Simulation summary

ZrScS (P4/nmm) | r²SCAN | cell volume (Z = 2): 121.4 Å³
PtTiSSe₃ (Pm) | r2SCAN+D3(BJ) | unit cell volume: 125.6 Å³ | number of formula units Z: 1
AgCd (Pm3̄m) | vdW-DF-C09 | unit cell volume (2 atoms): 36.21 Å³ | volume per atom: 18.10 Å³
Mg₄TeSe₃ (P4̄3m) | PET-OMat-S (machine-learned potential) | volume of the unit cell: 229.8 Å³ | number of formula units Z: 1